First-principles data

Task: estimate the r2SCAN+rVV10 result for Bi₁₂Rh₄Ba (No. 204).
Answer: permittivity at 633 nm (ε1) -0.23 and permittivity at 633 nm (ε2) 33

Task: estimate the r2SCAN result for InZn₃Hf₄ (No. 47).
Answer: permittivity at 633 nm (ε1) -0.15 and permittivity at 633 nm (ε2) 16

Q: What does r2SCAN give for HfZrSi4 (Amm2)?
A: The permittivity at 633 nm (ε1) is 11 and the permittivity at 633 nm (ε2) is 25.

Task: estimate the r2SCAN result for CuMn₂Hf₃ (No. 123).
Answer: permittivity at 633 nm (ε1) -0.48 and permittivity at 633 nm (ε2) 11

Task: estimate the r2SCAN result for InPd₂Zr₃ (No. 123).
Answer: permittivity at 633 nm (ε1) -4.6 and permittivity at 633 nm (ε2) 16

Q: What does r2SCAN give for PtSc₃C (No. 74)?
A: The permittivity at 633 nm (ε1) is 8.5 and the permittivity at 633 nm (ε2) is 12.

Task: estimate the r2SCAN result for Mg3In3Sn2 (Pmmm).
Answer: permittivity at 633 nm (ε1) -27 and permittivity at 633 nm (ε2) 23

Q: What does r2SCAN+rVV10 give for ScY₃Sr₃Te₈ (No. 166)?
A: The permittivity at 633 nm (ε1) is 6.0 and the permittivity at 633 nm (ε2) is 1.2.

Task: estimate the r2SCAN result for ZrMg₇ (No. 187).
Answer: permittivity at 633 nm (ε1) -13 and permittivity at 633 nm (ε2) 19

Q: What does r2SCAN give for ScYLa₂S₄ (No. 10)?
A: The permittivity at 633 nm (ε1) is -4.1 and the permittivity at 633 nm (ε2) is 2.2.

Task: estimate the r2SCAN result for CoSbSe (Pmn21).
Answer: permittivity at 633 nm (ε1) 18 and permittivity at 633 nm (ε2) 23

Q: What does r2SCAN give for Ba2Pt (P42/mnm)?
A: The permittivity at 633 nm (ε1) is -4.7 and the permittivity at 633 nm (ε2) is 8.4.